Calculated properties

Crystal	Space group	observed	Theory	Superconducting temperature by isotropic Eliashberg theory [K]
antiperovskite InLa3N	Pm-3m	-	isotropic Eliashberg theory in r2SCAN	0.0
hexagonal ScTc4Zr	P6_3mc	-	isotropic Eliashberg theory in PBEsol	11.9
C14 Ru2Sc	-	superconducting temperature = 1.67 K (C14)	isotropic Eliashberg theory in PBEsol	6.8